crystal	symmetry	functional	remark	result	experimental value
Mg<sub>8</sub>B<sub>5</sub>N<sub>10</sub>I	Imma	r2SCAN	-	phonon cutoff frequency 1876 cm^-1; frequency of the uppermost LO branch as q → 0 1871 cm^-1; average phonon frequency 515 cm^-1; first-moment Debye temperature 987 K; largest phonon DOS gap 597 cm^-1; ZPVE 95.7 meV atom⁻¹	-
BiSnSbO6	P-31c	r2SCAN	-	phonon cutoff frequency 671 cm^-1; frequency of the uppermost LO branch as q → 0 671 cm^-1; average phonon frequency 350 cm^-1; first-moment Debye temperature 672 K; largest phonon DOS gap 27 cm^-1; ZPVE 65.1 meV atom⁻¹	-
K2PbO3	Cmc21	r2SCAN	-	phonon cutoff frequency 617 cm^-1; frequency of the uppermost LO branch as q → 0 617 cm^-1; average phonon frequency 233 cm^-1; first-moment Debye temperature 446 K; largest phonon DOS gap 62 cm^-1; ZPVE 43.3 meV atom⁻¹	-
LaV<sub>3</sub>O<sub>9</sub>	P2<sub>1</sub>/m	r2SCAN	-	phonon cutoff frequency 1031 cm^-1; frequency of the uppermost LO branch as q → 0 1031 cm^-1; average phonon frequency 402 cm^-1; first-moment Debye temperature 770 K; largest phonon DOS gap 62 cm^-1; ZPVE 74.7 meV atom⁻¹	-
ordered Na<sub>0.5</sub>Li<sub>0.5</sub>PbBr<sub>3</sub>	R3	r2SCAN+rVV10	-	phonon cutoff frequency 238 cm^-1; frequency of the uppermost LO branch as q → 0 238 cm^-1; average phonon frequency 100 cm^-1; first-moment Debye temperature 192 K; largest phonon DOS gap 27 cm^-1; ZPVE 18.6 meV atom⁻¹	-
YS<sub>2</sub>	C2/m	r2SCAN	-	phonon cutoff frequency 517 cm^-1; average phonon frequency 212 cm^-1; first-moment Debye temperature 407 K; largest phonon DOS gap 173 cm^-1; ZPVE 39.4 meV atom⁻¹; specific heat at constant volume at 298 K 0.443 J g⁻¹ K⁻¹	-
CsAgF3	I4/mcm	r2SCAN	may be too low, without LO-TO splitting	phonon cutoff frequency 435 cm^-1	-
fluoborite (Mg<sub>3</sub>(BO<sub>3</sub>)F<sub>3</sub>)	-	r2SCAN	-	phonon cutoff frequency 1378 cm^-1; average phonon frequency 449 cm^-1; first-moment Debye temperature 861 K; largest phonon DOS gap 274 cm^-1; ZPVE 83.4 meV atom⁻¹; specific heat at constant volume at 298 K 0.924 J g⁻¹ K⁻¹	-
ZnAlAsS	R3m	r2SCAN	-	phonon cutoff frequency 453 cm^-1; frequency of the uppermost LO branch as q → 0 453 cm^-1; average phonon frequency 225 cm^-1; first-moment Debye temperature 432 K; largest phonon DOS gap 80 cm^-1; ZPVE 41.9 meV atom⁻¹	-
In2SnSiP4	Fmm2	r2SCAN	-	phonon cutoff frequency 490 cm^-1; average phonon frequency 220 cm^-1; first-moment Debye temperature 422 K; largest phonon DOS gap 64 cm^-1; ZPVE 40.9 meV atom⁻¹; specific heat at constant volume at 298 K 0.355 J g⁻¹ K⁻¹	-
Sr2CaO3	Fddd	r2SCAN	-	phonon cutoff frequency 507 cm^-1; frequency of the uppermost LO branch as q → 0 507 cm^-1; average phonon frequency 243 cm^-1; first-moment Debye temperature 465 K; largest phonon DOS gap 0 cm^-1; ZPVE 45.1 meV atom⁻¹	-
Fe3B7O14	Cc	r2SCAN+U	-	phonon cutoff frequency 1426 cm^-1; frequency of the uppermost LO branch as q → 0 1426 cm^-1; average phonon frequency 629 cm^-1; first-moment Debye temperature 1207 K; largest phonon DOS gap 131 cm^-1; ZPVE 117.0 meV atom⁻¹	-
RbAuH<sub>4</sub>	C2/c	r2SCAN	-	phonon cutoff frequency 2154 cm^-1; average phonon frequency 745 cm^-1; first-moment Debye temperature 1429 K; largest phonon DOS gap 903 cm^-1; ZPVE 138.6 meV atom⁻¹; specific heat at constant volume at 298 K 0.288 J g⁻¹ K⁻¹	-
Sr<sub>2</sub>CaAs<sub>2</sub>	Ibam	r2SCAN+rVV10	-	phonon cutoff frequency 286 cm^-1; average phonon frequency 129 cm^-1; first-moment Debye temperature 247 K; largest phonon DOS gap 0 cm^-1; ZPVE 23.9 meV atom⁻¹; specific heat at constant volume at 298 K 0.329 J g⁻¹ K⁻¹	-
Ag<sub>7</sub>ZnF<sub>12</sub>	R-3	r2SCAN	may be too low, without LO-TO splitting	phonon cutoff frequency 400 cm^-1	-
MgBeS<sub>2</sub>	Cm	r2SCAN	-	phonon cutoff frequency 601 cm^-1; frequency of the uppermost LO branch as q → 0 601 cm^-1; average phonon frequency 313 cm^-1; first-moment Debye temperature 601 K; ZPVE 58.2 meV atom⁻¹	-
KCo(HCO<sub>2</sub>)<sub>3</sub>	P6<sub>3</sub>22	r2SCAN+U	-	phonon cutoff frequency 3034 cm^-1	-
Sr<sub>2</sub>LaCu<sub>2</sub>GaO<sub>7</sub>	Ima2	r2SCAN	-	phonon cutoff frequency 711 cm^-1; frequency of the uppermost LO branch as q → 0 706 cm^-1; average phonon frequency 285 cm^-1; first-moment Debye temperature 547 K; largest phonon DOS gap 20 cm^-1; ZPVE 53.0 meV atom⁻¹	-
YMoN<sub>3</sub>	Cmcm	r2SCAN	-	phonon cutoff frequency 959 cm^-1; frequency of the uppermost LO branch as q → 0 954 cm^-1; average phonon frequency 391 cm^-1; first-moment Debye temperature 749 K; largest phonon DOS gap 0 cm^-1; ZPVE 72.6 meV atom⁻¹	-
AgGaSnS<sub>4</sub>	I-4	r2SCAN+rVV10	-	phonon cutoff frequency 380 cm^-1; frequency of the uppermost LO branch as q → 0 380 cm^-1; average phonon frequency 200 cm^-1; first-moment Debye temperature 385 K; largest phonon DOS gap 69 cm^-1; ZPVE 37.3 meV atom⁻¹	-
La<sub>2</sub>NI<sub>3</sub>	C2/m	r2SCAN+rVV10	-	phonon cutoff frequency 516 cm^-1; frequency of the uppermost LO branch as q → 0 516 cm^-1; average phonon frequency 141 cm^-1; first-moment Debye temperature 271 K; largest phonon DOS gap 0 cm^-1; ZPVE 26.3 meV atom⁻¹	-
MgHgZn2Se4	I-42m	r2SCAN+rVV10	-	phonon cutoff frequency 329 cm^-1; frequency of the uppermost LO branch as q → 0 329 cm^-1; average phonon frequency 151 cm^-1; first-moment Debye temperature 290 K; largest phonon DOS gap 54 cm^-1; ZPVE 28.1 meV atom⁻¹	-
LiBaBS3	P21/c	r2SCAN	-	phonon cutoff frequency 882 cm^-1; frequency of the uppermost LO branch as q → 0 882 cm^-1; average phonon frequency 279 cm^-1; first-moment Debye temperature 535 K; largest phonon DOS gap 332 cm^-1; ZPVE 51.8 meV atom⁻¹	-
TiGe<sub>2</sub>O<sub>6</sub>	C2/c	r2SCAN	-	phonon cutoff frequency 995 cm^-1; frequency of the uppermost LO branch as q → 0 995 cm^-1; average phonon frequency 422 cm^-1; first-moment Debye temperature 809 K; largest phonon DOS gap 61 cm^-1; ZPVE 78.4 meV atom⁻¹	-
FeO	C2/c	r2SCAN+U	-	phonon cutoff frequency 569 cm^-1; frequency of the uppermost LO branch as q → 0 566 cm^-1; average phonon frequency 287 cm^-1; first-moment Debye temperature 550 K; largest phonon DOS gap 0 cm^-1; ZPVE 53.4 meV atom⁻¹	FeO (phase not stated): Debye temperature = 360 K (calorimetric, from heat capacity near 40 K, apparently counted per formula unit rather than per atom); FeO (wüstite, Fm-3m): zone-centre LO phonon = 530 cm⁻¹ (single crystal, 298 K, approximate; slightly nonstoichiometric wüstite)
Sr<sub>3</sub>Gd<sub>4</sub>O<sub>9</sub>	R3	r2SCAN	-	phonon cutoff frequency 640 cm^-1; average phonon frequency 253 cm^-1; first-moment Debye temperature 485 K; largest phonon DOS gap 19 cm^-1; ZPVE 47.0 meV atom⁻¹; specific heat at constant volume at 298 K 0.332 J g⁻¹ K⁻¹	-
FePd<sub>2</sub>F<sub>8</sub>	C2/m	r2SCAN+U	has imaginary modes; may be too low, without LO-TO splitting	phonon cutoff frequency 614 cm^-1	-
CsMn2V2O7Cl	Pma2	r2SCAN+U	-	phonon cutoff frequency 943 cm^-1; frequency of the uppermost LO branch as q → 0 938 cm^-1; average phonon frequency 331 cm^-1; first-moment Debye temperature 634 K; largest phonon DOS gap 204 cm^-1; ZPVE 61.5 meV atom⁻¹	-
ordered ZnSnAs<sub>1.5</sub>P<sub>0.5</sub>	C2	r2SCAN+rVV10	-	phonon cutoff frequency 336 cm^-1; frequency of the uppermost LO branch as q → 0 336 cm^-1; average phonon frequency 174 cm^-1; first-moment Debye temperature 335 K; largest phonon DOS gap 75 cm^-1; ZPVE 32.4 meV atom⁻¹	-
AgTeO<sub>4</sub>	P2<sub>1</sub>/c	r2SCAN	may be too low, without LO-TO splitting	phonon cutoff frequency 752 cm^-1	-
CaMn<sub>3</sub>Cl<sub>8</sub>	R-3m	r2SCAN+U+rVV10	-	phonon cutoff frequency 312 cm^-1; frequency of the uppermost LO branch as q → 0 312 cm^-1; average phonon frequency 167 cm^-1; first-moment Debye temperature 321 K; largest phonon DOS gap 0 cm^-1; ZPVE 31.1 meV atom⁻¹	-
Sr<sub>2</sub>Hf<sub>3</sub>S<sub>8</sub>	C2/m	r2SCAN+rVV10	-	phonon cutoff frequency 368 cm^-1; average phonon frequency 193 cm^-1; first-moment Debye temperature 371 K; largest phonon DOS gap 0 cm^-1; ZPVE 36.0 meV atom⁻¹; specific heat at constant volume at 298 K 0.307 J g⁻¹ K⁻¹	-